DFT results

r2SCAN gives tetragonal PdAg₂Au in #123 a colour parameter L* of 81, a colour parameter a* of 4, a b* value of 11 and a chroma C* of 11.

LDA gives tetragonal Cs₂SrMnI₄Br₂ in #139 (remark: doubtful: it includes the strain energy of another functional's geometry) an E_mix (ref. Cs₂SrMnBr₆ and Cs₂SrMnI₆, both Fm3̄m) of 1.674 meV/atom.